Computed values

Crystal & Symmetry & Case & Functional & Remark & Result \\
\hline
AgGaSe2(110) covered by MgGeAs2(110) & - & - & r2SCAN+rVV10 & - & work of separation 1.28 J/m²; shortest distance across 2.40 Å; interface dipole -0.25 eV \\
germanium monoxide (GeO) & Pca21 & sulfur at the oxygen position (S_O), in the growth limit that most favours this defect & r2SCAN+rVV10 with HSE06 band edges & further charges may be stable & formation energy with Fermi level in mid gap 0.61 eV \\
Co3FeSe4 & Cm & - & r2SCAN & - & plasma frequency 0.37 eV; rms Fermi velocity 1.23 ×10⁵ m/s; resistivity times mean free path 489 ×10⁻¹⁶ Ω m²; lowest plasma frequency 0.14 eV; highest plasma frequency 0.45 eV; resistivity times mean free path along best axis 337 ×10⁻¹⁶ Ω m² \\
CdInPSe & R3m & - & HSE06 + SOC & - & undoped Seebeck coefficient (a, 900 K) -496 μV/K; undoped Seebeck coefficient (c, 900 K) -535 μV/K \\
RbTl5Br6 & C2/m & - & HSE06 & - & calculated band gap 3.25 eV \\
SiO2(101) [I-42d]/CaCd2Sb2(10-11) & - & - & r2SCAN+rVV10 with HSE06 band edges & - & valence offset (film less substrate) -5.05 eV; conduction offset (film less substrate) 2.20 eV \\
Cu2InVS4 & Ama2 & - & HSE06 & - & calculated least direct gap 2.15 eV; calculated band gap with spin-orbit coupling 2.06 eV \\
Sc3Cu2Ga2 & Immm & - & r2SCAN & - & log moment slope with log volume -1.70; hydrostatic bulk modulus 89.4 GPa \\
CaAs2O6 & P-31m & oxygen self-interstitial (O_i) & r2SCAN with HSE06 band edges & further charges may be stable & transition level above valence band (+1/0) 1.72 eV; transition level below conduction band (+1/0) 3.99 eV \\
Ti3PtAl2C & Fd-3m & - & r2SCAN & - & elastic constant (C11) 311 GPa; elastic constant (C12) 115 GPa; elastic constant (C44) 110 GPa \\
BeGa2O4 & R-3 & - & r2SCAN & - & formation energy -2.33 eV per atom \\
dysprosium nickel borocarbide (DyNi2B2C) & I4/mmm & - & r2SCAN & - & interband ε2 (3 eV) 12; interband ε2 (5 eV) 5.6 \\
CuBSe2(110) covered by Gd2Ti2O7(110) & - & - & r2SCAN+rVV10 & - & work of separation 0.863 J/m²; shortest distance across 1.35 Å; interface dipole -1.86 eV \\
Sr2Cu2Au & C2/m & - & r2SCAN & - & interband ε2 (3 eV) 6.5; interband ε2 (5 eV) 2.7 \\
MnTeSe4 & C2/m & - & r2SCAN+rVV10 & - & magnetic moment 0.50 μB per atom \\
ZrV3B4 & Pmm2 & - & r2SCAN & - & nearest neighbours (B–B) 1.75 Å; nearest neighbours (V–B) 2.21 Å; nearest neighbours (Zr–B) 2.44 Å \\
C17H16O & P21 & - & r2SCAN+rVV10 & - & field gradient Vzz (O) 17.3 ×10²¹ V/m²; field gradient's asymmetry (O) 0.72; quadrupole coupling size (O) 10.7 MHz; highest NQR line (O) 2.97 MHz \\
Am2TiO4 & I4/mmm & - & HSE06 & - & sizes of the largest moments within atomic spheres (Am) 6.00 μB; sizes of the largest moments within atomic spheres (Ti) 0.21 μB \\
Sr8Pt2Au3 & Cmmm & - & r2SCAN & - & interband ε2 (0.5 eV) 61; interband ε2 (0.75 eV) 38; interband ε2 (1 eV) 25; interband ε2 (1.25 eV) 25; interband ε2 (1.5 eV) 20; interband ε2 (2 eV) 7.7 \\
InAlTe3 & Cc & at 300 K & r2SCAN+rVV10 & - & frequency below which heat is carried in 100 nm grains (50%) 31 cm-1; frequency below which heat is carried in 100 nm grains (90%) 66 cm-1 \\
Am6HfO12 & R-3 & - & r2SCAN & - & electrons per atom (filled shells, Am 6d) 1.2; band centre from the Fermi level (filled shells, Am 6d) -4.53 eV; electrons per atom (filled shells, Am 5f) 6.1; band centre from the Fermi level (filled shells, Am 5f) -1.15 eV; electrons per atom (filled shells, Hf 5d) 1.7; band centre from the Fermi level (filled shells, Hf 5d) -4.73 eV \\
Sc5S7 & C2/m & magnesium at an interstitial site (Mg_i) & PBEsol & sensitive to the k-mesh & binding energy of one added Mg atom -0.93 eV; voltage for one added Mg atom -0.47 V \\
SrAl2GeO6 & C2/c & Si on Al's site, in the growth that favours it most & r2SCAN with HSE06 band edges & further charges may be stable & formation energy with Fermi level at valence band top (charge +1) -2.96 eV \\
Ag6Si2O7 & C2/m & - & HSE06 & - & calculated least direct gap 1.46 eV; calculated band gap with spin-orbit coupling 1.45 eV \\